Simulation summary

r2SCAN+rVV10 run on PaOI2 (R3m), at 300 K finished: lattice component of thermal conductivity (κ_l) = 6.7 W m-1 K-1, isotopically pure lattice thermal conductivity = 6.7 W m-1 K-1, lattice thermal conductivity at a grain size of 100 nm = 4.6 W m-1 K-1, lattice thermal diffusivity (D_lat) = 4.7 mm²/s, C_V per unit volume = 1.43 MJ/(m³ K), heat-capacity-weighted anharmonic linewidth (% of frequency) = 0.80
DFT (PBEsol) run on BeAg2GeS4 (I-42m, no. 121) (remark: without LO-TO splitting) finished: ω_max(Γ) = 559 cm-1
r2SCAN meta-GGA run on Nb12AuGa3 (Pmmm, no. 47) finished: D(E_F) = 1.39 per eV per atom
r2SCAN meta-GGA run on LuAsO4 (I41/amd) finished: centre of the most intense infrared absorption band = 794 cm-1, maximum IR mode intensity = 1612 km/mol, combined IR intensity of all vibrational modes = 3816 km/mol, largest ω_LO among the polar modes = 941 cm-1